r2SCAN meta-GGA gives La1 Sc1 Si1 (No. 139) a unscreened plasma energy of free electrons of 2.12 eV, a least unscreened plasma energy over polarisations of 1.54 eV, a lowest plasmon of 13.38 eV, a sunlight absorbed by an opaque piece of 52 %, a daylight through a 10 nm film of 27 % and a width of hyperbolic range of 0.00 eV.
r2SCAN+rVV10 gives Cs3 Na1 Np3 S8 (No. 166) an other spins edge below the valence band top of 0.04 eV and an other spins edge above the conduction band bottom of 0.12 eV.
MACE-MPA-0 (machine-learned potential) predicts that Co1 Cu2 Ir1 Pt2 (No. 12) (1 + 1 superlattice) has a bulk modulus of 219 GPa.
r2SCAN+rVV10 gives P42/mnm CrO2(100) on Pm-3m Mg3NF3(100) (remark: this method failed a lab check: work of separation) a work of separation of 1.33 J/m².
r2SCAN+rVV10 with HSE06 band edges gives R-3m Sr3V2O8(01-12) on Fm-3m Mg2Si(110) a valence offset (film less substrate) of -4.57 eV and a conduction offset (film less substrate) of 0.129 eV.
r2SCAN+rVV10 predicts that Cl3 Fr1 Ge1 (No. 160) has a mean phonon frequency (Fr) of 35 cm-1, a mean phonon frequency (Ge) of 143 cm-1 and a mean phonon frequency (Cl) of 130 cm-1.
r2SCAN meta-GGA predicts that Ga3 Mg2 Ru1 (No. 63) has a states at the Fermi level per eV per atom of its element (Ru 4d) of 1.33, a states at the Fermi level per eV per atom of its element (Ga 4s) of 0.038 and a states at the Fermi level per eV per atom of its element (Ga 4p) of 0.37.
r2SCAN meta-GGA gives F6 Rb5 Tl1 (No. 12) an electron density of states mass of 1.5 m_e, an effective density of conduction states at 300 K of 4.6e+19 per cm³, a distance to the next conduction band of 0.39 eV, a hole mass of 8.7 m_e, a hole density of states mass of 12 m_e and an effective density of valence states at 300 K of 1.1e+21 per cm³.
HSE06 + SOC predicts that the interface of Cd$_{x}$Mg$_{1-x}$Te (x = 0.625) with Cd$_{x}$Mg$_{1-x}$Te (x = 0.125), strained to CdTe (001) has an electron barrier from the first layer into the second of 0.477 eV, a hole barrier from the first layer into the second of 0.332 eV, a calculated first layer's gap of 1.831 eV and a calculated second layer's gap of 2.640 eV.
r2SCAN meta-GGA gives Y3Fe13B2 (P6/mmm) a magnetic moment of 1.58 μB/atom.
r2SCAN meta-GGA gives F6 Ge1 Pd1 (No. 148) an energy above hull of 0.0 meV/atom, a cohesive energy of 3.85 eV/atom and a density of 4.87 g/cm³.
r2SCAN+rVV10 gives C1 Si1 Ti1 V1 (No. 164) (-2.4% uniaxial strain along [0001], other dimensions held) a density of states within about 0.2 eV of the Fermi level of 0.421 states/eV per atom, an energy relative to the unstrained cell of 8.190 meV/atom and a uniaxial stress, positive in tension of -9.568 GPa.